Computed values

r²SCAN+rVV10 gives FeNbSe2 (P21/c) a cell volume (Z = 4) of 324.5 Å³.
DFT-PBEsol gives GaAlAs2 (P3m1) a cell volume of 91.97 Å³ and a number of formula units Z of 1.
SevenNet-0+D3(BJ) (machine-learned potential) gives CaZnOS (P63mc) a cell volume of 136.5 Å³ and a number of atoms in the cell of 8.
SevenNet-0 (machine-learned potential) gives BaCaScNbO6 (R3) a cell volume (hexagonal axes) of 413.4 Å³ and a number of formula units Z of 3.
r²SCAN+SOC gives Zr3PtPd2Al3 (P-62m) a cell volume of 159.5 Å³ and a number of atoms in the cell of 9.
HISS predicts that Ir4Rh6Ni3Pt (P1) has a cell volume (Z = 1) of 182.7 Å³.
DFT-r2SCAN gives sodium oxide (Pn-3m) a cell volume (6 atoms) of 124.0 Å³.
DFT-PBE predicts that Ba4SbNbS8 (C2/m) has a cell volume of 787.7 Å³, a number of atoms in the cell of 28 and a volume per atom of 28.13 Å³.
DFT-r2SCAN gives ScNbC2 (R-3m) a cell volume (hexagonal axes) of 141.3 Å³ and a number of formula units Z of 3.
r²SCAN+rVV10 gives scandium monosulfide (P6_3/mmc) a cell volume (Z = 2) of 71.76 Å³.
r²SCAN+rVV10 predicts that C6H12CuN2O4 (P21/c) has a cell volume of 398.5 Å³ and a number of atoms in the cell of 50.
PET-MAD-S 1.6 (machine-learned potential) gives ZnS (P3m1) a cell volume of 391.7 Å³ and a number of atoms in the cell of 20.
DFT (LDA) gives Ta3Cr (Pm-3n) (remark: doubtful) a cell volume of 127.8 Å³ and a number of formula units Z of 2.
N12 gives ordered ZnSe0.25S0.5Te0.25 (Cm) a cell volume (16 atoms) of 354.6 Å³.
DFT-r2SCAN predicts that Ni3Cu (R-3m) has a cell volume (hexagonal axes, 12 atoms) of 128.7 Å³.
DFT-r2SCAN gives hemimorphite (Zn4Si2O7(OH)2·H2O) a cell volume (Z = 2) of 460.0 Å³.
DFT-r2SCAN gives SrHgO2 (R-3m) a cell volume (hexagonal axes) of 242.5 Å³, a number of formula units Z of 3 and a volume per atom of 20.21 Å³.
DFT-PBEsol predicts that wurtzite aluminum antimonide has a cell volume (Z = 2) of 117.3 Å³.
SevenNet-0 (machine-learned potential) gives VMnFeGa (P4_2/mmc) a cell volume (Z = 2) of 95.58 Å³.
DFT-PBE gives Si4GeC3 (P-43m) a cell volume (8 atoms) of 102.8 Å³ and a volume per atom of 12.85 Å³.
r²SCAN+rVV10 predicts that silver sulphide (Fd-3m) has a cell volume (Z = 32) of 1759 Å³.
DFT-r2SCAN predicts that LiTl4AcO8 (R3m) has a cell volume (hexagonal axes) of 659.4 Å³, a number of atoms in the cell of 42 and a volume per atom of 15.70 Å³.
optB88-vdW predicts that BaMgCdSb2 (F222) has a cell volume of 624.0 Å³ and a number of formula units Z of 4.
DFT-r2SCAN predicts that Ba2ScRuO6 (Fm-3m) (remark: not the ground state) has a cell volume of 541.8 Å³, a number of atoms in the cell of 40 and a volume per atom of 13.54 Å³.